First-principles data

Crystal  Method  Volume of the unit cell (Z = 2) [Å³]
8H hexagonal perovskite LiBa4Ta3O12  r²SCAN0  549.6